{"compound": "Sc2MgCu3", "space_group": "P-3m1", "method": "r2SCAN", "electrical resistivity due to phonon scattering at 300 K in the direction of highest conductivity (r²SCAN plus any spin-orbit coupling correction) [μΩ·cm]": 29.60}
{"compound": "Sc2Zr2N3", "space_group": "C2/m", "method": "r2SCAN", "electrical resistivity due to phonon scattering at 300 K in the direction of highest conductivity (r²SCAN plus any spin-orbit coupling correction) [μΩ·cm]": 33.63}